First-principles data

| formula | symmetry | system | method | remark | result |
|---|---|---|---|---|---|
| CsMg₄P₃ | P4/mmm | on the lattice of CsMg4As3 | HSE06 hybrid DFT | - | theoretical smallest direct gap 2.281 eV |
| PdNiInSn | P4mm | -1.2% uniaxial strain along [001] | r2SCAN meta-GGA | - | atomic volume 18 Å^3/atom |
| ScCo2Sn | Fm-3m | - | HISS | doubtful | lowest zone-centre optic mode frequency (negative when imaginary) 160.0 1/cm |
| Y₃GaSe₂ | Immm | at 1.5 GPa | r2SCAN meta-GGA | - | DOS within ~0.2 eV of EF 0.200 states/eV per atom |